We ran DFT-HSE06 on Rb4H2O2BrCl in Pm and found that its enthalpy of mixing ΔH$_{mix}$ from the P21/m end members Rb$_{2}$HOBr and Rb$_{2}$HOCl is 1.847 meV per atom.